DFT results

Within DFT (PBE), a two-dimensional (2D) nanosheet of boron nitride in P-6m2 (thickness of 3 layers) (remark: doubtful) is found to have an average electron effective mass of 0.51 m₀.
Within DFT-LDA, Al<sub>2</sub>InP<sub>3</sub> in I-4m2 is found to have an average electron effective mass of 0.33 m₀.
PbCaSn2O6 in I-42m was studied in SCAN, where its average electron effective mass equals 0.39 m₀.
chalcopyrite zinc tin diphosphide in I-42d was studied in r2SCAN+rVV10, where its average electron effective mass equals 0.12 m₀.
KS<sub>4</sub>Tc in I4<sub>1</sub>/a was studied in DFT (PBEsol), where its average electron effective mass equals 0.69 m₀.
Within r2SCAN meta-GGA, In<sub>2</sub>N<sub>4</sub>ScY in I-4m2 is found to have an average electron effective mass of 0.21 m₀.
In3BS3 in P21/m was studied in r2SCAN meta-GGA, where its average electron effective mass equals 0.44 m₀.
cadmium(II) sulfide in P6<sub>3</sub>mc was studied in BLYP, where its average electron effective mass equals 0.12 m₀. Measurements on CdS (wurtzite, zincblende) find an electron mass of 0.21 m_e (300 K).